First-principles data

MgAlON (space group #29) was studied in r2SCAN, where its vibrational Helmholtz energy A$_{vib}$ at 50 K equals 87 meV/atom, its vibrational Helmholtz energy A$_{vib}$ at 100 K equals 86 meV/atom, its vibrational Helmholtz energy A$_{vib}$ at 200 K equals 82 meV/atom, its vibrational Helmholtz energy A$_{vib}$ at 298 K equals 72 meV/atom, its vibrational Helmholtz energy A$_{vib}$ at 600 K equals 11 meV/atom and its vibrational Helmholtz energy A$_{vib}$ at 1000 K equals -124 meV/atom.